Simulation summary

We ran r²SCAN and r²SCAN+rVV10 on SSe2 (C2) and found that its largest component of the Pockels tensor is 14.4 pm/V, its largest EO figure of merit n³r is 258 pm/V and its max. EO figure of merit n³r/εr (εr parallel to the field) is 34.9 pm/V.
When Ag3PSe4 (Pmn21) is calculated with r2SCAN, the largest component of the Pockels tensor is 3.49 pm/V, the largest EO figure of merit n³r is 82.9 pm/V and the max. EO figure of merit n³r/εr (εr parallel to the field) is 7.00 pm/V.